r²SCAN+D4 gives AgBiTe3 (R-3m) a volume of 30 Å³/atom.
r2SCAN meta-GGA gives YPt2Si (Pnma) an elastic constant (C44) of 49.2 GPa, an elastic constant (C55) of 77.3 GPa and an elastic constant (C66) of 27.0 GPa.
r²SCAN+U gives AuCr3O8 (C2/m) a highest phonon frequency of 995 cm-1, a mean phonon frequency of 403 cm-1, a Debye temperature of the mean phonon frequency of 774 K, a widest phonon gap of 341 cm-1, a zero point energy of 75.0 meV/atom and an isochoric specific heat at 298 K of 0.449 J/(g K).
r2SCAN meta-GGA gives MnInCrS4 (Imma) an isochoric specific heat at 298 K of 0.450 J/(g K).
r²SCAN with HSE06 band edges predicts that Zr on Y's site in Sr6Y2Ga4O15 (C2) (in the growth that favours it most) (remark: further charges may be stable) has a formation energy with Fermi level at valence band top (charge +1) of -3.00 eV and a formation energy with Fermi level at valence band top (charge -1) of 5.57 eV.
r²SCAN+D3(BJ) predicts that Ba2Sb2O2Te3 (C2/m) (remark: doubtful) has a hole mass (harmonic mean over directions) of 0.250 m_e.
r2SCAN meta-GGA gives Ca2Pd6GeB (R-3m) a volume of 18 Å³/atom.
HSE06 hybrid DFT predicts that Ta4Ru (C2/m) has a density of states within about 0.4 eV of the Fermi level of 0.531 states/eV per atom.
r2SCAN meta-GGA predicts that Zr3CoIn (C2/m) has an elastic constant (C11) of 136 GPa, an elastic constant (C12) of 61.1 GPa, an elastic constant (C13) of 79.8 GPa, an elastic constant (C22) of 154 GPa, an elastic constant (C23) of 96.3 GPa and an elastic constant (C33) of 161 GPa.
r²SCAN with HSE06 band edges gives O vacancy in Ca2ScSbO6 (P21/c) (site 4e at 0.36 0.21 0.05) (remark: further charges may be stable) a transition level above valence band (+2/+1) of 2.80 eV, a transition level below conduction band (+2/+1) of 2.99 eV, a transition level above valence band (+1/0) of 2.85 eV and a transition level below conduction band (+1/0) of 2.93 eV.
r2SCAN meta-GGA predicts that Ti2HfMoC4 (C2/m) has a formation energy of -0.8 eV/atom.
r²SCAN+rVV10 predicts that 1L-MoSe2 supported on 1T-TaSe2 has a unrelaxed work of separation of 0.293 J/m², a spacing of 3.449 Å and a work function of the contact of 4.826 eV.
DFT (PBEsol) gives SrHgIn2Ge (I4mm) a volume of 26 Å³/atom.
r²SCAN+rVV10 gives BaIr4Bi12 (Im-3) an elastic constant (C11) of 167 GPa, an elastic constant (C12) of 46.0 GPa and an elastic constant (C44) of 30.3 GPa.
HSE06 with spin–orbit coupling gives Sr4Sn4O11 (P1) a undoped Seebeck coefficient (best conducting, 900 K) of -32 μV/K, a undoped Seebeck coefficient (second, 900 K) of 105 μV/K and a undoped Seebeck coefficient (third, 900 K) of -784 μV/K.
r²SCAN+rVV10 predicts that Rb2BaThSe4 (P2/m) has an energy above hull of 16 meV/atom, a cohesive energy of 4.58 eV/atom, a density of 5.06 g/cm³ and a formation energy with spin-orbit coupling of -1.953 eV/atom.
r2SCAN meta-GGA gives AcAg2BSe4 (I222) an energy above hull of 21 meV/atom, a cohesive energy of 4.05 eV/atom, a density of 6.93 g/cm³ and a formation energy with spin-orbit coupling of -0.854 eV/atom.
r2SCAN meta-GGA predicts that K3EuF7 (Cm) has a hole mass (along b) of 17 m_e, a hole mass (at 3° from a) of 19 m_e and a hole mass (at 3° from the normal to the ab plane) of 22 m_e.
r²SCAN+U gives BaCu3Pd4O12 (Im-3) a computed band gap of 0.0 eV.
DFT (PBEsol) gives CsPdTe (Pnma) a bulk modulus of 20 GPa.
r2SCAN meta-GGA gives the Ti3Ge2 (100) surface (P4/mbm) (6.7 Å thick film) a density of states within about 0.2 eV of the Fermi level of 1.215 states/eV per atom.
r2SCAN meta-GGA gives CaHfTaIr2 (I-4m2) a wavelength (dip in reflectance) of 460 nm and a reflectance (dip in reflectance) of 36 %.
r2SCAN meta-GGA gives Zr3Cu2Ga4 (C2/m) an elastic constant (C44) of 86.6 GPa, an elastic constant (C55) of 46.9 GPa, an elastic constant (C66) of 98.4 GPa, an elastic constant (C15) of -16.1 GPa, an elastic constant (C25) of 15.6 GPa and an elastic constant (C35) of -30.9 GPa.
HSE06 hybrid DFT predicts that Sb(Ge) in GeSi2O6 (C2/c) has a transition level above valence band (+1/0) of 3.47 eV, a transition level below conduction band (+1/0) of 3.16 eV, a transition level above valence band (0/-1) of 4.19 eV and a transition level below conduction band (0/-1) of 2.44 eV.
r2SCAN meta-GGA predicts that Sc4InC2S (P-6m2) has a field gradient Vzz (S) of 2.43 ×10²¹ V/m², a field gradient's asymmetry (S) of 0.00, a quadrupole coupling size (S) of 4.08 MHz and a highest NQR line (S) of 2.04 MHz.
r2SCAN meta-GGA gives Y2Ni4GeP3 (P-4m2) a permittivity at 633 nm (ε1) of 5.3 and a permittivity at 633 nm (ε2) of 15.
r2SCAN meta-GGA gives AcAg4Cd2 (I4/mmm) an interband ε2 (0.5 eV) of 70, an interband ε2 (0.75 eV) of 44, an interband ε2 (1 eV) of 35, an interband ε2 (1.25 eV) of 29, an interband ε2 (1.5 eV) of 28 and an interband ε2 (2 eV) of 14.
In experiments on unstrained CdGa2Se4 (I-4), the smallest direct gap is 2.5 eV (direct, photoconductivity). HSE06 hybrid DFT predicts that defect chalcopyrite CdGa2Se4 (I-4) (in the MnGa2Se4 lattice) has a computed smallest direct gap of 2.419 eV.
r2SCAN meta-GGA predicts that CuPt2S4 (P2/m) has an elastic constant (C46) of -0.8 GPa.
r²SCAN with spin–orbit coupling predicts that electron carriers in In2GeSe4 (C2/m) (remark: The undoped crystal's own electrons and holes change the coefficient by 10 μV/K or more up to 10¹⁹ per cm³ at 600 K and up to 10²⁰ at 900 K, and the second set's often at heavier doping and lower temperature too. Those values hang on the gap, and on giving electrons and holes the same relaxation time. r2SCAN usually makes a gap too narrow. HSE06 gives these bands a gap of 0.56 eV) has a highest power factor over relaxation time (300 K) of 10 ×10¹⁰ W/(m K² s), a highest power factor over relaxation time (600 K) of 30 ×10¹⁰ W/(m K² s) and a highest power factor over relaxation time (900 K) of 50 ×10¹⁰ W/(m K² s).
r2SCAN meta-GGA predicts that Ru3Rh (Pmmn) has a width of hyperbolic range of 0.00 eV and a mean interband ε2 from 800 to 2500 nm of 60.
HSE06 hybrid DFT gives Na2IrH2F8 (C2/m) a computed band gap of 2.4 eV.